{"formula": "PtIr3Zr2Si4", "sg": "P-4m2, no. 115", "xc": "r2SCAN", "CIELAB lightness L*": 75, "a* coordinate in CIELAB color space": 3, "CIELAB yellow-blue coordinate b*": 1, "CIE 1976 a,b chroma": 3}
{"formula": "NbK2FrO4", "sg": "I-42m, no. 121", "case": "+4.5% shear, axes [110] and [001]", "xc": "HSE06", "theoretical minimum direct energy gap [eV]": 5.074, "directionally averaged hole effective mass (harmonic mean) [m_e]": 2.836, "E(ε) − E(0) [meV atom⁻¹]": 1.747, "stress in shear [GPa]": 0.570}